An O monovacancy (VO) in dysprosium niobium oxide DyNbO4 (No. 88) was studied in DD-RSH-CAM (remark: further charges may be stable; 4f levels left out), where its transition level ε(+2/+1) measured from the VBM equals 3.90 eV, its transition level ε(+2/+1) measured down from the CBM equals 2.72 eV, its transition level ε(+1/0) measured from the VBM equals 4.82 eV and its transition level ε(+1/0) measured down from the CBM equals 1.80 eV.